DFT results

| compound | symmetry | method | C_v(50 K) [J/(mol K)] | C_v(100 K) [J/(mol K)] | C_v(200 K) [J/(mol K)] | C_v(298 K) [J/(mol K)] | C_v(600 K) [J/(mol K)] | C_v(1000 K) [J/(mol K)] |
|---|---|---|---|---|---|---|---|---|
| MgVF6 | P-1 | r2SCAN+U | 25.6 | 72.0 | 132.0 | 160.8 | 188.0 | 195.2 |